tetragonal HgGaS2 (I4/mcm) | HSE06 hybrid DFT | volume of the conventional unit cell 366.6 Å³ | number of atoms in the cell 16
cubic PtPd (Pm-3m) | SevenNet-l3i5 (machine-learned potential) | volume of the conventional unit cell (2 atoms) 31.48 Å³
rhombohedral CoPd (R-3m) | MEAM (force field) | volume of the conventional unit cell (hexagonal axes) 78.95 Å³ | number of atoms in the cell 6
monoclinic Ag4HgGe2S7 (Cc) | DFT (PBEsol) | volume of the conventional unit cell 1226 Å³ | number of formula units Z 4 | volume per atom 21.90 Å³
orthorhombic TaPt6Pb (Amm2) | PET-OMat-S (machine-learned potential) | volume of the conventional unit cell 809.8 Å³ | number of formula units Z 6
monoclinic HfSi2N4 (Pm) | PET-MAD-S 1.6 (machine-learned potential) | volume of the conventional unit cell (Z = 2) 168.2 Å³
gamma-ZrH (P42/mmc) | DFT (PBEsol) | volume of the conventional unit cell 50.83 Å³ | number of atoms in the cell 4
NiCO3 (R-3c) | LDA+U | volume of the conventional unit cell (hexagonal axes, 30 atoms) 249.0 Å³
cubic NiS (Fm-3m) | DFT (PBEsol) | volume of the conventional unit cell (8 atoms) 100.7 Å³
orthorhombic Pt3Au6ZnHg2 (Cmm2) | r2SCAN meta-GGA | volume of the conventional unit cell 413.1 Å³ | number of formula units Z 2
FeCo3H (I4mm) | r2SCAN meta-GGA | volume of the conventional unit cell 91.90 Å³ | number of atoms in the cell 10
orthorhombic GaAlAsSb (Pmc21) | PET-OMAD-S (machine-learned potential) | volume of the conventional unit cell 205.7 Å³ | number of formula units Z 2 | volume per atom 25.71 Å³
trigonal Hf3TaAl2C2 (P-3m1) | vdW-DF2 | volume of the conventional unit cell (Z = 2) 268.7 Å³
orthorhombic CoVO4 (Imma) | r2SCAN+U | volume of the conventional unit cell 224.6 Å³ | number of formula units Z 4
rhombohedral Bi2S3 (R-3m) | optB88-vdW | volume of the conventional unit cell (hexagonal axes, 15 atoms) 404.0 Å³
ZB InP | GFN1-xTB (tight binding) | volume of the conventional unit cell 213.3 Å³ | number of formula units Z 4